DFT results

r²SCAN predicts that MgPb3S3Se in Cm has a volume of the conventional unit cell of 404.0 Å³ and a number of atoms in the cell of 16.
r²SCAN gives Sr2GeO3 in No. 14 a volume of the conventional unit cell of 389.3 Å³, a number of atoms in the cell of 24 and a volume per atom of 16.22 Å³.